Within PBEsol, Cu2 Ga1 Sr1 (C2/m, no. 12) (remark: doubtful) is found to have an electronic DOS in a window of about ±0.4 eV centered on the Fermi energy of 0.523 states/eV per atom.

A neutral Sc interstitial in Sc8RuCu2 (P-1) (33-atom cell) was studied in LDA, where its electronic DOS in a window of about ±0.4 eV centered on the Fermi energy equals 0.967 states/eV per atom.

Within r²SCAN+SOC, a neutral Mo vacancy in WMo2CrN4 (P-6m2) (32-atom cell) is found to have an electronic DOS in a window of about ±0.4 eV centered on the Fermi energy of 0.504 states/eV per atom.

Within r2SCAN, Ga7 N2 P2 Sb3 (R3m, no. 160) (on the lattice of In7N2P2Sb3) is found to have an electronic DOS in a window of about ±0.4 eV centered on the Fermi energy of 0.266 states/eV per atom.

Within LDA, cobalt carbodiimide (P6$_3$/mmc, no. 194) is found to have an electronic DOS in a window of about ±0.4 eV centered on the Fermi energy of 0.451 states/eV per atom.

A neutral Sb-on-In antisite (4-fold site) in AgIn4SbSe8 (R3m) (28-atom cell) was studied in vdW-DF2, where its electronic DOS in a window of about ±0.4 eV centered on the Fermi energy equals 0.083 states/eV per atom.

Within PBEsol, a neutral hafnium monovacancy ($\mathrm{V_{Hf}}$) in ordered Hf$_{0.5}$Zr$_{0.5}$N (P$\bar{6}$m2, no. 187) (48-atom cell) is found to have an electronic DOS in a window of about ±0.4 eV centered on the Fermi energy of 0.261 states/eV per atom.

Within LDA, N6 Ru3 Ta2 V1 (P$\bar{6}$m2, no. 187) is found to have an electronic DOS in a window of about ±0.4 eV centered on the Fermi energy of 0.790 states/eV per atom.

Within HSE06, Mo1 Ta3 W2 (Pm, no. 6) is found to have an electronic DOS in a window of about ±0.4 eV centered on the Fermi energy of 0.640 states/eV per atom.

Au1 Ba1 Mg2 Zn1 (I4mm, no. 107) was studied in WC, where its electronic DOS in a window of about ±0.4 eV centered on the Fermi energy equals 0.652 states/eV per atom.

Within PBEsol, Ga1 Mg2 O8 Ti3 (R$\bar{3}$m, no. 166) (on the lattice of Mg2Al3GaO8) is found to have an electronic DOS in a window of about ±0.4 eV centered on the Fermi energy of 0.439 states/eV per atom.

Within vdW-DF2, fluorine substituting for oxygen ($\mathrm{F_{O}}$) (next to 2 Ta) in Ba3 O9 Sc1 Ta2 (P$\bar{3}$m1, no. 164) (1 in 18) is found to have an electronic DOS in a window of about ±0.4 eV centered on the Fermi energy of 0.281 states/eV per atom.

Within PBEsol, Nb6 Pb1 S16 (Amm2, no. 38) (at 1 GPa) is found to have an electronic DOS in a window of about ±0.4 eV centered on the Fermi energy of 0.346 states/eV per atom.

Hf2 Sb3 Sn1 (P$\bar{4}$m2, no. 115) was studied in PBEsol, where its electronic DOS in a window of about ±0.4 eV centered on the Fermi energy equals 0.353 states/eV per atom.

Hafnium substituting for vanadium ($\mathrm{Hf_{V}}$) (site 1 of 2) in C3 Nb1 Ta1 V1 (P3m1, no. 156) (16.7% Hf) was studied in vdW-DF3-opt1, where its electronic DOS in a window of about ±0.4 eV centered on the Fermi energy equals 0.425 states/eV per atom.

Within SG4, Ca1 Cu2 O3 (Pmmn, no. 59) (-1.5% uniaxial strain along [100]) is found to have an electronic DOS in a window of about ±0.4 eV centered on the Fermi energy of 0.288 states/eV per atom, a strain energy per atom of 1.414 meV atom⁻¹ and a stress along the uniaxial loading direction (positive for tension) of -2.151 GPa.

Within LDA, ordered Sn$_{0.25}$Ge$_{0.75}$Pb$_2$ (P3m1, no. 156) is found to have an electronic DOS in a window of about ±0.4 eV centered on the Fermi energy of 0.269 states/eV per atom.

Within r²SCAN-L, bromine substituting for selenium ($\mathrm{Br_{Se}}$) in a sheet of Nb1 S3 Se1 W1 (1 in 6) is found to have an electronic DOS in a window of about ±0.4 eV centered on the Fermi energy of 0.395 states/eV per atom.

Within vdW-DF-cx, VO (P4/nmm) is found to have an electronic DOS in a window of about ±0.4 eV centered on the Fermi energy of 0.758 states/eV per atom.

Within SCAN, HfWMo2Te8 (C2) is found to have an electronic DOS in a window of about ±0.4 eV centered on the Fermi energy of 0.527 states/eV per atom.

Within HSE06, cadmium substituting for aluminum ($\mathrm{Cd_{Al}}$) in Al3 Pt2 Y1 (P6/mmm, no. 191) (1 in 18) is found to have an electronic DOS in a window of about ±0.4 eV centered on the Fermi energy of 0.317 states/eV per atom.

Within LDA, phosphorus substituting for sulfur ($\mathrm{P_{S}}$) (site 3 of 3) in Mo3 S6 Se2 Ta1 (P$\bar{6}$m2, no. 187) (1 in 18) is found to have an electronic DOS in a window of about ±0.4 eV centered on the Fermi energy of 0.305 states/eV per atom.

Within PBEsol, Cu substituting for Ni in NiTeO (P4/nmm) (1 in 8) is found to have an electronic DOS in a window of about ±0.4 eV centered on the Fermi energy of 0.681 states/eV per atom, a spin polarisation in the vicinity of the Fermi level of 1.10 % and a maximum local spin moment of 0.132 Bohr magnetons.

Within PBEsol, Au9 Nb1 V2 (P$\bar{3}$m1, no. 164) is found to have an electronic DOS in a window of about ±0.4 eV centered on the Fermi energy of 1.097 states/eV per atom, a spin polarisation in the vicinity of the Fermi level of 28.85 %, a maximum zone-centre vibrational frequency of the computational cell of 179.9 cm⁻¹ and a maximum local spin moment of 2.652 Bohr magnetons.